First-principles data

ScSi2 in Cmcm, on the lattice of ScGe2; r2SCAN meta-GGA; average nearest-neighbor distance ⟨dNN⟩ 2.646 angstrom; average distance from the Si site to its 8 nearest neighbors 2.789 angstrom
TiTaV2C4 in C2/m, on the lattice of HfTaV2C4; r2SCAN meta-GGA; average nearest-neighbor distance ⟨dNN⟩ 2.136 angstrom; average distance from the Ti site to its 6 nearest neighbors 2.199 angstrom